Calculated properties

Ba2H6V [Fm-3m, no. 225]; DFT-r2SCAN; total magnetic moment per atom: 0.00 μB per atom
CaO6V2 [C2/m, no. 12], p-type carriers; HSE06 + spin-orbit coupling (remark: The holes are so heavy that they may hop rather than move in bands, which the calculation assumes); Seebeck coefficient S at T = 600 K and doping concentration 1e+18 cm⁻³: 861 μV K⁻¹; Seebeck coefficient S at T = 600 K and doping concentration 1e+19 cm⁻³: 662 μV K⁻¹; Seebeck coefficient S at T = 600 K and doping concentration 1e+20 cm⁻³: 464 μV K⁻¹; Seebeck coefficient S at T = 600 K and doping concentration 1e+21 cm⁻³: 266 μV K⁻¹
AgAsBaS3 [C2/m, no. 12]; r²SCAN+rVV10 shifted to the HSE06 gap; theoretical absorption onset energy minus bandgap: 0.40 eV; direct optical absorption onset E_onset at 10 μm⁻¹: 2.91 eV; α at 589 nm (direct transitions only): 0.22 per μm; ideal solar cell efficiency η (thickness L = 0.5 μm, direct absorption): 14.7 %
INbO2 [Pnma, no. 62], p-type carriers; r²SCAN + spin-orbit coupling (remark: The undoped crystal's own electrons and holes change the coefficient by 10 μV/K or more up to 10¹⁸ per cm³ at 900 K, and the second set's often at heavier doping and lower temperature too. Those values hang on the gap, and on giving electrons and holes the same relaxation time. r2SCAN usually makes a gap too narrow. HSE06 gives these bands a gap of 1.67 eV); Seebeck coefficient S at T = 300 K and doping concentration 1e+18 cm⁻³: 586 μV K⁻¹; Seebeck coefficient S at T = 300 K and doping concentration 1e+19 cm⁻³: 389 μV K⁻¹; Seebeck coefficient S at T = 300 K and doping concentration 1e+20 cm⁻³: 203 μV K⁻¹; Seebeck coefficient S at T = 300 K and doping concentration 1e+21 cm⁻³: 64 μV K⁻¹
TeY [P-6m2, no. 187]; r²SCAN+rVV10; principal component of the electric field gradient at the yttrium site: -2.08 ×10²¹ V/m²; ηQ(Y): 0.00; principal component of the electric field gradient at the tellurium site: 5.12 ×10²¹ V/m²; ηQ(Te): 0.00
USnTe [P4/nmm]; r²SCAN+rVV10; plasma frequency: 2.18 eV; √⟨v_F²⟩: 2.28 ×10⁵ m/s; product of electrical resistivity ρ and carrier mean free path λ: 28.1 ×10⁻¹⁶ Ω m²; minimum unscreened plasma frequency: 1.02 eV; plasma frequency along the direction where it is highest: 2.57 eV; product of bulk resistivity and mean free path (ρ0λ) along the optimal axis: 19.9 ×10⁻¹⁶ Ω m²
NSbZn [Cm, no. 8]; r²SCAN+rVV10; width of the hyperbolic region: 1.88 eV; mean imaginary part of the interband dielectric function from 800 to 2500 nm: 6.3
BeSe8Zn7 [F-43m, no. 216]; r²SCAN+rVV10; ΔHf: -0.83 eV per atom
BeMg4O25Si10 [P2/c, no. 13]; DFT-r2SCAN; total magnetic moment per atom: 0.00 μB per atom
BiCaCsI6 [P312, no. 149]; r²SCAN+rVV10; average volume per atom: 49.7 A^3/atom
AlCuSe4Si [I-4, no. 82], at 600 K; DFT-r2SCAN; lattice thermal conductivity κL: 2.8 W/(m·K); isotopically pure κph: 2.9 W/(m·K); κ_lat (grain size 100 nm): 1.7 W/(m·K); lattice thermal diffusivity: 1.6 mm²/s; isochoric heat capacity Cv: 1.74 MJ/(m³ K); anharmonic phonon linewidth as a percentage of phonon frequency (weighted by heat capacity): 3.5
NiSn2YZn [I-4m2, no. 119], on the lattice of YZnNiGe2; DFT-HSE06; frequency of the lowest Γ-point optical mode (negative values denote imaginary frequencies): -54.74 cm^-1
Cs3Ta2AsS11 [P21/c]; r²SCAN+rVV10; hole effective mass mh* at 12° from the (100) normal: 4.2 m_0; hole effective mass along the b axis: 7.0 m_0; hole effective mass at 12° from the c axis: 18 m_0
CaCo2Ru4Sb7Ta3TiV2 [R3m, no. 160], temperature: 300, grain: 100; DFT-HSE06; highest principal lattice thermal conductivity at 300 K from the Peierls–Boltzmann equation with the HSE06 hybrid functional: 9.50 W/(m·K); directionally averaged lattice thermal conductivity κL of the isotopically pure crystal at 300 K from the HSE06 phonon BTE: 7.34 W/(m·K); fractional four-phonon scattering rate Γ4/Γ_tot of heat-carrying phonons at 300 K from the HSE06 Boltzmann transport equation (BTE): 3.4 %; mean free path above which phonons carry half of the heat at 300 K (Boltzmann transport, HSE06): 49.8 nm; lattice contribution to the a-axis thermal conductivity at 300 K (HSE06 + BTE): 9.50 W/(m·K); κ_lat along the b axis at 300 K from the phonon Boltzmann equation in HSE06: 9.50 W/(m·K)
YMgZn2 [Fm-3m]; DFT-r2SCAN; Y-4d N(EF) per eV per Y atom: 0.62; Zn-3d N(EF) per eV per Zn atom: 0.007
C14 Co2Nb; DFT-r2SCAN; Curie temp.: 985 K; mean-field ordering temperature: 1340 K; paramagnetic Curie–Weiss temperature: 1340 K; width of the magnon spectrum: 533 meV
ordered K1.5Na0.5PO3F [P-3m1, no. 164], (0001) surface, terminated by a half-occupied layer of K, with F beneath, from the bulk band edges; DFT-HSE06; surface electron affinity (EA): -0.54 eV
In2Sr2Zn15 [R-3m, no. 166]; DFT-r2SCAN; Zn–Zn nearest-neighbor distance: 2.60 Å; In–In nearest-neighbor distance: 2.80 Å; NN Sr–In separation: 3.18 Å
Co6LiP4 [P-6m2, no. 187]; DFT-r2SCAN; NN Co–P separation: 2.15 Å; NN Li–P separation: 2.63 Å
spinel MnO2; r²SCAN+U; compression modulus: 112 GPa; vs experimental value: MnO2 (pyrolusite, P42/mnm): bulk modulus = 260 GPa (isothermal)
IrNi2Si [Fmmm, no. 69]; DFT-r2SCAN; principal component of the electric field gradient at the silicon site: -1.88 ×10²¹ V/m²; ηQ(Si): 0.75
AgBaSbSe3 [P2_1/m, no. 11], (010) surface, 4.2 Å film; DFT-HSE06; theoretical energy band gap: 2.27 eV
amorphous W52Zr48; DFT-r2SCAN (remark: a learned potential made the glass; not converged); thermopower at 300 K: 2.8 μV K⁻¹
Ge3NiSr [I4mm, no. 107], (001) surface, Sr-terminated, with Ge beneath and, on the other side, Ni-terminated, with 2 Ge beneath; DFT-r2SCAN; mean E_surf: 1.05 J m⁻²; average tensile surface stress (τ11 + τ22)/2: 0.1 N/m